First-principles data

Within PBEsol+SOC, Ir$_{3}$Fe in P2/m is found to have a magnetic moment of 0.00 μB/formula unit. Within r2SCAN+U, InFe$_{2}$O$_{4}$ in C2/m is found to have a net magnetic moment of 0.00 μB/formula unit. Ir$_{9}$Gd$_{4}$Ge$_{5}$ in R-3m was studied in PBE+U (remark: another spin order may be lower), where its total magnetic moment equals 28.37 μB/formula unit. Within r2SCAN+rVV10, Li$_{4}$Te in R-3m is found to have a total magnetic moment of 0.00 μB/formula unit.